{"compound": "MnScMoO4", "space_group": "Imma, no. 74", "method": "r²SCAN+U, by a search for non-collinear orders", "net moment with spins free to turn [μB per formula unit]": 0.00}
{"compound": "HoFeO3 perovskite", "method": "r²SCAN, by a search for non-collinear orders", "remark": "4f moments left out", "net moment with spins free to turn [μB per formula unit]": 0.00}
{"compound": "FeGa3", "space_group": "P63/mmc", "method": "r²SCAN, by a search for non-collinear orders", "net moment with spins free to turn [μB per formula unit]": 0.00}